r2SCAN predicts that TlGaO2 (thallium gallium oxide) (P-1, no. 2) has a shear modulus of 32 GPa and an E of 77 GPa.
r2SCAN gives Ti8C5 (titanium carbide) (R-3m, no. 166) a shear modulus of 123 GPa and an E of 300 GPa.
r2SCAN predicts that the Nb-Co-Ni compound NbCo2Ni (P4/mmm, no. 123) has a shear modulus of 130 GPa, an E of 328 GPa, a ν of 0.27, a ρ of 9.42 g/cm3, a bulk modulus B of 234 GPa and an A^U of 0.36.
r2SCAN gives ordered BeTe0.5S0.5 (I-42d, no. 122) a shear modulus of 54 GPa and an E of 131 GPa.
r2SCAN+rVV10 gives NH4In4IBr4 (Cm) a shear modulus of 6 GPa and an E of 15 GPa.
r2SCAN predicts that Gd3AlO6 (Cmc21) has a shear modulus of 64.9 GPa, an E of 170 GPa, a ν of 0.31, a ρ of 7.24 g/cm3, a bulk modulus B of 146 GPa and an A^U of 0.26.
r2SCAN+rVV10 predicts that C14H42CdN4O16 (C2, no. 5) has a shear modulus of 8.8 GPa, an E of 23.1 GPa, a ν of 0.30, a ρ of 1.73 g/cm3, a bulk modulus B of 18.3 GPa and an A^U of 1.3.
r2SCAN predicts that the Co-Ir compound CoIr (I41/amd, no. 141) has a shear modulus of 128 GPa, an E of 332 GPa, a ν of 0.29, a ρ of 16.5 g/cm3, a bulk modulus B of 262 GPa and an A^U of 1.1.
PBEsol gives Nb2V3Ge (niobium vanadium germanide) (R-3m, no. 166) a shear modulus of 82 GPa and an E of 215 GPa.
r2SCAN predicts that the Sr-Rh-Cu compound Sr2RhCu2 (Immm, no. 71) has a shear modulus of 23.5 GPa, an E of 61.8 GPa, a ν of 0.31, a ρ of 6.10 g/cm3, a bulk modulus B of 53.6 GPa and an A^U of 1.1.
r2SCAN gives TaMoB (tantalum molybdenum boride) (Cmcm, no. 63) a shear modulus of 178 GPa and an E of 443 GPa.
r2SCAN predicts that Ti3ZnGa8 (P4/mmm) has a shear modulus of 44 GPa and an E of 117 GPa.
r2SCAN predicts that AlTi2O5 (C2/m) has a shear modulus of 73 GPa and an E of 195 GPa.
r2SCAN+rVV10 predicts that C6H4ClOTl (I-4, no. 82) has a shear modulus of 4.2 GPa, an E of 11.4 GPa, a ν of 0.35, a ρ of 3.21 g/cm3, a bulk modulus B of 12.7 GPa and an A^U of 1.7.
r2SCAN+rVV10 predicts that C12H12Cl4CuN2 (P-1, no. 2) has a shear modulus of 6.7 GPa, an E of 18.2 GPa, a ν of 0.35, a ρ of 1.88 g/cm3, a bulk modulus B of 16.5 GPa and an A^U of 17.
r2SCAN+rVV10 gives Hf2ZrSe6 (hafnium zirconium selenide) (C2/m, no. 12) a shear modulus of 17.9 GPa, an E of 45.5 GPa, a ν of 0.27, a ρ of 6.54 g/cm3, a bulk modulus B of 26.8 GPa and an A^U of 10.